Task: estimate the r2SCAN+rVV10 result for AmS2Cl2 (#12).
Answer: sizes of spin moments (with spin-orbit coupling, Am) 5.44 μB and sizes of spin moments (with spin-orbit coupling, S) 0.18 μB

Task: estimate the r²SCAN result for ZrSc2YSb2 (#107).
Answer: sizes of spin moments (with spin-orbit coupling, Sc) 0.42 μB and net spin moment (with spin-orbit coupling) 1.45 μB per formula unit

Task: estimate the r²SCAN result for MnAu2Ge (#51).
Answer: sizes of spin moments (with spin-orbit coupling, Mn) 4.09 μB

Q: What does r²SCAN give for Ti10CrBi4Sb (I422)?
A: The sizes of spin moments (with spin-orbit coupling, Cr) is 2.53 μB.

Task: estimate the r²SCAN result for NpSc2K2O6 (#12).
Answer: sizes of spin moments (with spin-orbit coupling, Np) 2.42 μB

Task: estimate the r2SCAN+U result for PuRhInO6 (#163).
Answer: sizes of spin moments (with spin-orbit coupling, Rh) 0.13 μB and sizes of spin moments (with spin-orbit coupling, Pu) 2.22 μB

Task: estimate the r²SCAN result for K3YOs2O9 (P-3m1).
Answer: sizes of spin moments (with spin-orbit coupling, Os) 0.27 μB

Q: What does r2SCAN+rVV10 give for UTl2KBr8 (#10)?
A: The sizes of spin moments (with spin-orbit coupling, U) is 1.11 μB.

Q: What does r²SCAN give for CuPtRhMn (#47)?
A: The sizes of spin moments (with spin-orbit coupling, Mn) is 3.86 μB.

Q: What does r2SCAN+rVV10 give for N2H8PuCl6 (#225)?
A: The sizes of spin moments (with spin-orbit coupling, Pu) is 3.65 μB.

Q: What does r2SCAN+rVV10 give for UCeH2Cl4 (#187)?
A: The sizes of spin moments (with spin-orbit coupling, Ce) is 0.92 μB and the sizes of spin moments (with spin-orbit coupling, U) is 2.17 μB.

Q: What does r2SCAN+U give for cuprosklodowskite (CuU2Si2O10(OH)2·6H2O)?
A: The sizes of spin moments (with spin-orbit coupling, Cu) is 0.76 μB and the net spin moment (with spin-orbit coupling) is 1.00 μB per formula unit.